[DFT (r2SCAN)] VRhGe (space group P4/nmm, #129): average partial charge on vanadium by Bader partitioning = 0.77 e, average partial charge on rhodium by Bader partitioning = -0.55 e, average partial charge on germanium by Bader partitioning = -0.21 e
[r²SCAN+U] SrCrF6 (space group R-3, #148): occupation n_3d per Cr atom = 3.6, mean energy of the filled chromium 3d states measured from the valence band edge = -3.30 eV, occupation n_2p per F atom = 5.6, mean energy of the filled fluorine 2p states measured from the valence band edge = -2.94 eV
[HSE06+D3] Bi4SnTe7 (space group P-3m1): V/N = 32.0 Å³/atom
[DFT (PBEsol)] W3VN4 (space group Pm): elastic Debye temperature θ_D = 348.9 K
[PET-MAD-S 1.6 (machine-learned potential)] Cs2ZnI3Cl (space group Immm, #71): wavenumber of the lowest-lying optical phonon at the Brillouin zone centre (negative if imaginary) = -129.5 cm⁻¹
[r²SCAN+U] Han purple (BaCuSi2O6) (space group I41/acd, #142): EFG V_zz (Ba) = -7.76 ×10²¹ V/m², EFG asymmetry parameter η at the Ba site = 0.38, Ba quadrupolar coupling magnitude = 44.3 MHz, maximum barium nuclear quadrupole resonance (NQR) frequency = 22.6 MHz, EFG V_zz (Cu) = -5.62 ×10²¹ V/m², EFG asymmetry parameter η at the Cu site = 0.12
[r²SCAN shifted to the HSE06 gap] paraelectric LN: long-wavelength refractive index = 2.27, electronic dielectric constant = 5.17, 589 nm refractive index = 2.37, zero-frequency electronic birefringence Δn(0) = 0.064, 589 nm birefringence = 0.080, Abbe number = 18; vs lab value: LiNbO3 (R3c): refractive index = 2.286 (single crystal, n0), electronic permittivity = 4.5 (single crystal, at 1060 nm, square of refractive index at 1.06 um), size of the birefringence = 0.09 (single crystal, at 589 nm)
[hybrid DFT (HSE06)] Pm2UO6 (space group Immm, #71) (remark: 4f levels left out): calculated electronic band gap = 3.12 eV
[DFT (r2SCAN)] MgMo2O7 (space group Pa-3): modulus of rigidity = 22 GPa, Young's modulus (Y) = 53 GPa
[DFT (r2SCAN)] Ta2MoSi6 (space group C222, #21): elastic stiffness constant C44 = 157 GPa, elastic stiffness constant C55 = 155 GPa, elastic stiffness constant C66 = 162 GPa
[DFT (r2SCAN)] Pr3Si2S8I (space group C2/c, #15): average partial charge on praseodymium by Bader partitioning = 2.02 e, average partial charge on silicon by Bader partitioning = 2.73 e, average partial charge on sulfur by Bader partitioning = -1.36 e, average partial charge on iodine by Bader partitioning = -0.62 e
[DFT (r2SCAN)] Ru2Co2Ni3 (space group Cmmm), on the lattice of Fe2Co2Ni3: DOS near E_F (about ±0.2 eV) = 1.090 states/eV per atom, spin polarisation in the vicinity of the Fermi level = -28.57 %, maximum local spin moment = 2.015 μ_B
[DFT (r2SCAN)] BiRhO3 (space group Cmcm, #63): elastic stiffness constant C44 = 84.8 GPa, elastic stiffness constant C55 = 68.0 GPa, elastic stiffness constant C66 = 30.1 GPa
[hybrid DFT (HSE06)] Ge3N4 (space group I-43d), (100) surface, ending in half a plane of N over 2 Ge, from the bulk band edges: surface ionization energy = 7.07 eV
[r²SCAN+rVV10 with HSE06 band edges] InNbO4(010)/Ba2PCl(0001) junction: valence-band offset (InNbO4 minus Ba2PCl) = -3.83 eV, conduction-band offset (InNbO4 minus Ba2PCl) = -0.776 eV
[r²SCAN+rVV10] Y4CO (space group P2/m, #10): electron count per formula unit in the interstitial region = 0.25
[hybrid DFT (HSE06)] CuGa4AlTe8 (space group P-42m, #111): calculated electronic band gap = 0.96 eV
[DFT (PBEsol)] Au2CuAlTe4 (space group Aem2, #39), at 0.5 GPa: calculated electronic band gap = 0.00 eV
[r²SCAN+rVV10] C10H14N8O4S2 (space group P21/c, #14), small electron polaron: trapping energy E_trap = 1.36 eV, trap level below the conduction band edge = 3.18 eV, strain energy of the distorted lattice = 1.82 eV, migration barrier = 0.87 eV
[LMBJ] Cs2PdO2 (space group Immm), on the lattice of Rb2PdO2: conduction-band effective mass = 1.08 m₀
[DFT (r2SCAN)] SrYScTe4 (space group P2/m, #10): calculated Kane parameter E_p for the transition across the lowest direct bandgap = 0.02 eV
[r²SCAN with spin–orbit coupling] Na4Bi3VSe8 (space group R-3m): Bi orbital moment for magnetization along [0.50 1 0.17] = -0.003 μ_B, V orbital moment for magnetization along [0.50 1 0.17] = -0.037 μ_B, Bi orbital moment for magnetization along [0.50 1 −0.69] = -0.004 μ_B, V orbital moment for magnetization along [0.50 1 −0.69] = -0.047 μ_B
[r²SCAN+rVV10] Rb2AgScI6 (space group Fm-3m, #225): Sc–I nearest-neighbor distance = 2.87 Å, Ag–I nearest-neighbor distance = 2.97 Å, Rb–I nearest-neighbor distance = 4.13 Å
[DFT (r2SCAN)] CaZr4S8 (space group R-3m, #166): plasma frequency = 2.87 eV, RMS Fermi velocity = 4.51 ×10⁵ m/s, bulk resistivity × electron mean free path = 27.7 ×10⁻¹⁶ Ω m², smallest principal plasma frequency = 1.31 eV, max. plasma freq. = 3.39 eV, electrical resistivity times electron mean free path (ρ·λ) for transport along the best axis = 20.1 ×10⁻¹⁶ Ω m²